Computed values

- CuPt-type InGaP2: DFT-r2SCAN average static dielectric constant 12.4, average polar phonon energy 44 meV, average phonon energy 28 meV